Q: What does r²SCAN give for a-Co4B (remark: a learned potential made the glass)?
A: The mass density is 8.385 g/cm^3, the ⟨CN⟩ is 12.07, the average bond length d_avg is 2.394 Å and the formation energy E_f is 0.041 eV/atom.

Task: estimate the r²SCAN result for Ta9Au2 (P4/nmm).
Answer: ρ 17.15 g/cm^3, decomposition energy (negative if stable) 33 meV/atom, cohesive energy 7.13 eV/atom and density of states at the Fermi level 0.83 per eV per atom

As measured, TiNb2O7 (monoclinic, C2/m) has a density of 4.34 g/cm³.
Q: What does r²SCAN give for monoclinic TiNb2O7 (Cm)?
A: The ρ is 4.29 g/cm^3.

Task: estimate the r2SCAN+U result for tetragonal NiAu2ZrO4 (P4/mmm).
Answer: ρ 10.09 g/cm^3, decomposition energy (negative if stable) 342 meV/atom and density of states at the Fermi level 0.06 per eV per atom